* nickel digermanide [P$\bar{3}$m1, No. 164]: PBEsol volume of the unit cell 44.21 Å³, number of atoms in the cell 3
* SrMg$_2$Al intermetallic [P4/mmm, No. 123]: PBEsol unit cell volume 105.7 Å³, number of atoms in the cell 4, volume per atom 26.42 Å³
* C3Si [P3m1]: LAK unit cell volume 32.73 Å³, number of atoms in the cell 4
* Li2SnWTe6 [R3]: PBEsol volume of the unit cell (hexagonal axes, 30 atoms) 868.1 Å³
* platinum tin germanide (PtSnGe) [F$\bar{4}$3m, No. 216]: r²SCAN unit cell volume (Z = 4) 246.1 Å³
* HgGeO3 [R32, #155]: PET-MAD-S 1.6 (machine-learned potential) conventional cell volume (hexagonal axes) 350.6 Å³, number of formula units Z 6
* Ti$_4$CrPt$_3$ intermetallic [P4/mmm, No. 123]: PBEsol unit cell volume 117.4 Å³, number of formula units Z 1
* rubidium mercury bromide (RbHgBr$_3$) [C2/m, No. 12]: HSE06 volume of the conventional unit cell (Z = 4) 785.1 Å³